First-principles data

Task: estimate the r²SCAN result for the Pt-In compound Pt7In (space group No. 225).
Answer: volume of the conventional unit cell 502.8 Å³ and number of atoms in the cell 32

Task: estimate the r²SCAN+rVV10 result for niobium molybdenum chloride (NbMoCl8) (space group No. 5).
Answer: volume of the conventional unit cell (Z = 2) 474.0 Å³

Q: What does rVV10 give for scandium telluride (Sc4Te3) (space group No. 166)?
A: The volume of the conventional unit cell (hexagonal axes, 21 atoms) is 556.6 Å³ and the volume per atom is 26.51 Å³.

Task: estimate the r²SCAN+rVV10 result for CsSb2O4(PO4) (space group No. 12).
Answer: volume of the conventional unit cell 1543 Å³, number of formula units Z 8 and volume per atom 16.07 Å³

Q: What does WC give for zirconium cobalt phosphide (ZrCoP) (space group No. 216)?
A: The volume of the conventional unit cell (Z = 4) is 180.1 Å³.

Task: estimate the PBEsol result for gold chloride (AuCl3) (space group No. 14).
Answer: volume of the conventional unit cell (16 atoms) 441.1 Å³

Q: What does r²SCAN give for indium gallium arsenide (InGa2As3) (space group No. 186)?
A: The volume of the conventional unit cell (12 atoms) is 295.6 Å³.

Q: What does r²SCAN give for calcium lanthanum manganese oxide (CaLa2MnO) (space group No. 123)?
A: The volume of the conventional unit cell (5 atoms) is 124.6 Å³.

Task: estimate the rev-vdW-DF2 result for lead oxide (PbO) (space group No. 225).
Answer: volume of the conventional unit cell 142.5 Å³ and number of atoms in the cell 8

Task: estimate the r²SCAN result for ScRh2Sn (space group I4/mmm).
Answer: volume of the conventional unit cell 131.0 Å³ and number of atoms in the cell 8

Task: estimate the LDA result for ordered Sc0.75Ga0.25N (space group No. 65).
Answer: volume of the conventional unit cell 167.8 Å³ and number of atoms in the cell 16

Task: estimate the r²SCAN result for zirconium platinum nitride (Zr3PtN) (space group No. 63).
Answer: volume of the conventional unit cell (20 atoms) 342.4 Å³ and volume per atom 17.12 Å³

Task: estimate the r²SCAN+rVV10 result for YAlSiTe (space group No. 164).
Answer: volume of the conventional unit cell (Z = 2) 207.7 Å³

Task: estimate the HSE06 result for the Zr-Cd-Al compound Zr2CdAl (space group No. 123).
Answer: volume of the conventional unit cell (4 atoms) 81.01 Å³ and volume per atom 20.25 Å³

Task: estimate the SCAN+rVV10 result for the Sr-Pd-Au compound SrPdAu4 (space group No. 187).
Answer: volume of the conventional unit cell 119.9 Å³ and number of atoms in the cell 6

Task: estimate the r²SCAN result for CdIn4Sb4S (space group Imm2).
Answer: volume of the conventional unit cell (Z = 2) 662.6 Å³

Q: What does r²SCAN give for D1a WNi4?
A: The volume of the conventional unit cell is 113.5 Å³ and the number of atoms in the cell is 10.

Task: estimate the r²SCAN+rVV10 result for rubidium scandium selenide (RbScSe2) (space group No. 194).
Answer: volume of the conventional unit cell (8 atoms) 216.6 Å³ and volume per atom 27.07 Å³

Task: estimate the r²SCAN result for KYIn2I5Cl (space group No. 1).
Answer: volume of the conventional unit cell (Z = 1) 444.9 Å³

Q: What does r²SCAN give for Cd3HgS2Te2 (space group R3m)?
A: The volume of the conventional unit cell (hexagonal axes, 24 atoms) is 724.3 Å³.

Q: What does bond-order (force field) give for Cd7Se3Te4 (space group No. 160)?
A: The volume of the conventional unit cell (hexagonal axes, 42 atoms) is 1307 Å³.

Task: estimate the r²SCAN result for niobium ruthenium copper boride (Nb2Ru5CuB2) (space group No. 127).
Answer: volume of the conventional unit cell 252.6 Å³ and number of formula units Z 2

Q: What does HSE06 give for MgGaAlSe2Te2 (space group No. 5)?
A: The volume of the conventional unit cell (14 atoms) is 405.7 Å³ and the volume per atom is 28.98 Å³.

Task: estimate the r²SCAN result for strontium gold silicide (SrAuSi3) (space group No. 129).
Answer: volume of the conventional unit cell 194.9 Å³ and number of formula units Z 2